First-principles data

- BaSrRh2Ge2 (space group P4mm): r²SCAN+rVV10 strain ε of the layer when freed from the bulk 0.2 %, basal spacing of the crystal 9.23 Å, shortest interlayer contact 4.71 Å
- MgCo5MnO12 (space group P1, No. 1): r²SCAN+U+rVV10 strain ε of the layer when freed from the bulk 0.0 %, basal spacing of the crystal 9.22 Å, shortest interlayer contact 2.95 Å
- Ni2SbSe2 (space group P6_3/mmc, No. 194): r²SCAN+rVV10 strain ε of the layer when freed from the bulk -0.8 %, basal spacing of the crystal 7.48 Å, shortest interlayer contact 3.41 Å
- RhPBr2 (space group P3m1, No. 156): r²SCAN+rVV10 strain ε of the layer when freed from the bulk 0.0 %, basal spacing of the crystal 8.01 Å, shortest interlayer contact 3.71 Å